Computed values

Compound & Symmetry & Theory & Remark & Result & observed \\
\hline
monoclinic Na$_3$DyTm$_2$S$_6$ & C2/m & DFT (r2SCAN) & 4f levels left out & energy above hull 0.0 meV/atom; density 4.76 g/cm³ & - \\
hexagonal CaCuAs & P6$_3$/mmc & DFT (r2SCAN) & - & energy above hull 0.0 meV/atom; cohesive energy 3.90 eV/atom; density 4.98 g/cm³ & - \\
monoclinic C$_4$H$_{16}$N$_2$O$_8$S$_2$Zn & C2/m & r²SCAN+rVV10 & - & energy above hull 139 meV/atom; cohesive energy 4.01 eV/atom; density 1.93 g/cm³ & - \\
trigonal BaPtRhO$_6$ & P312 & DFT (r2SCAN) & - & energy above hull 53 meV/atom; cohesive energy 4.59 eV/atom; density 6.47 g/cm³; formation energy with spin-orbit coupling -1.251 eV/atom & - \\
orthorhombic Rb$_3$Cd$_2$Cl$_4$F$_3$ & Imm2 & r²SCAN+rVV10 & - & energy above hull 40 meV/atom; cohesive energy 3.36 eV/atom; density 3.86 g/cm³ & - \\
Cu(IO3)(OH) & Pnma & r²SCAN+rVV10 & - & energy above hull 0.0 meV/atom; cohesive energy 3.41 eV/atom; density 5.13 g/cm³; formation energy with spin-orbit coupling -0.638 eV/atom & density 4.77 g/cm³ (salesite, single crystal, measured specific gravity) \\
orthorhombic SrYAuSe$_3$ & Cmcm & r²SCAN+rVV10 & - & energy above hull 50 meV/atom; cohesive energy 4.73 eV/atom; density 6.75 g/cm³; formation energy with spin-orbit coupling -1.691 eV/atom & - \\
monoclinic CsEuP$_4$O$_{12}$ & P2$_1$/c & DFT (r2SCAN) & - & energy above hull 0.0 meV/atom; cohesive energy 5.37 eV/atom; density 3.96 g/cm³ & - \\